DFT results

r²SCAN+rVV10 predicts that the (0 1 0) Ti3SiO surface (Cmcm, #63) has a vacuum work function of 3.83 eV.
hybrid DFT (HSE06) predicts that the (1 0 0) Ta2NbW5 surface (I4/mmm, #139) (11.3 Å thick) has a vacuum work function of 4.88 eV.
hybrid DFT (HSE06) gives a film with its surfaces parallel to the (010) planes of NbPd2 (thickness ~10 Å, Pt replacing the outermost Pd atoms) a vacuum work function of 4.57 eV.
DFT (r2SCAN) predicts that the (010) surface of ScC (Pnma) has a vacuum work function of 3.71 eV.
DFT (r2SCAN) predicts that the (101) surface of Fe7Zn (I4/mmm) (ending in half a plane of Zn over Fe) has a vacuum work function of 4.28 eV.
r²SCAN+rVV10 predicts that a two-dimensional (2D) nanosheet of Co3NiO8 (R-3m, #166) (thickness of 2 layers) has a vacuum work function of 8.11 eV.
DFT (r2SCAN) predicts that the (10-11) Nb2RhAl3 surface (P6_3/mmc, #194) (top layer half a layer of Rh, then 2 Al) has a vacuum work function of 4.32 eV.
DFT (PBEsol) predicts that the (3 1 0) Ba2Cu2Ga surface (Immm, #71) has a vacuum work function of 2.64 eV.
DFT (r2SCAN) gives the (0 1 1) YBCO6.5 surface (Pmmm, #47) (top layer CuO2 (out of CuO3), then Y) a vacuum work function of 4.97 eV.
DFT (r2SCAN) gives the (0 1 0) Lu2Nb4Ga3C3 surface (Cmcm, #63) a vacuum work function of 4.03 eV.
DFT (r2SCAN) gives the (10-11) HfTi2Ni9 surface (P6_3/mmc, #194) (treated as non-magnetic) a vacuum work function of 4.57 eV.
DFT (PBEsol) predicts that the (0001) surface of BaNb3O6 (P-62m) has a vacuum work function of 1.15 eV.
DFT (PBEsol) predicts that the (1 1 0) CaMg5Y4 surface (P4/mmm, #123) (10.7 Å thick) has a vacuum work function of 3.53 eV.
r²SCAN+rVV10 gives the (101) surface of Zr2Nb2C3 (C2/m) a vacuum work function of 3.74 eV.
DFT (r2SCAN) predicts that the (1 1 0) eta-W3Fe3N surface (top layer half a layer of Fe, then 2 W) has a vacuum work function of 4.16 eV.
DFT (LDA) predicts that a sheet of SbSe (C2/m) (1 layer) (remark: doubtful) has a vacuum work function of 4.77 eV.
r²SCAN+rVV10 gives the (0 0 1) indium(III) antimonide-IV surface (Cmcm, #63) (top layer Sb, then In) a vacuum work function of 4.64 eV. In experiments on InSb (zinc blende, F-43m), the work function is 4.77 eV.
DFT (r2SCAN) gives the (0001) surface of Mg5Pd2 (P63/mmc) (ending in Mg over 3 Mg) a vacuum work function of 3.45 eV.
DFT (r2SCAN) gives the (0 0 1) Zr4GeP surface (P4/mcc, #124) (top layer GeP, then 4 Zr) a vacuum work function of 4.45 eV.
DFT (r2SCAN) predicts that the (10-11) Ti2AlN surface (R-3m, #166) (top layer Al, then Ti) has a vacuum work function of 3.97 eV.
vdW-DF-C09 predicts that the (100) surface of Zr2TaSi2 (P4/mbm) (6.8 Å film) has a vacuum work function of 3.42 eV.
DFT (PBEsol) gives the (100) surface of Cr4Ru (I4/m) (6.4 Å film) a vacuum work function of 4.37 eV.
DFT (r2SCAN) predicts that the (0001) UPdGa surface (P-62m, #189) (top layer Pd2Ga3, then U3Pd) has a vacuum work function of 4.67 eV.
HSE12s gives the (1 0 0) PdAu3In2 surface (C2/m, #12) (12.0 Å thick) a vacuum work function of 4.38 eV.
TASK gives the (1 0 1) Mg3Rh2Cu surface (P4/mmm, #123) (11.9 Å thick) a vacuum work function of 3.08 eV.
DFT (LDA) gives the (10-10) MoCo5 surface (P-62m, #189) (11.3 Å thick) a vacuum work function of 4.45 eV.
DFT (r2SCAN) predicts that the (100) surface of Ca2Mn3CuGe4 (P-4m2) (ending in CaMn2Ge2 over CaMnCuGe2) has a vacuum work function of 3.96 eV.
DFT (r2SCAN) predicts that the (1 0 0) Co2NbGa surface (Fm-3m, #225) (top layer half a layer of Co, then NbGa) has a vacuum work function of 4.14 eV.
DFT (r2SCAN) predicts that the (0 0 1) Ti3B2 surface (P4/mbm, #127) (top layer 2 Ti, then TiB2) has a vacuum work function of 3.85 eV.
DFT (r2SCAN) predicts that the (1 0 0) TaPtAl surface (F-43m, #216) (top layer Pt, then TaAl) has a vacuum work function of 4.73 eV.
DFT (r2SCAN) predicts that the (1 0 -1) KHg surface (P-1, #2) has a vacuum work function of 1.91 eV.
DFT (r2SCAN) gives the (1 1 1) L21 ScPd2In surface (top layer Sc, then Pd) a vacuum work function of 2.79 eV.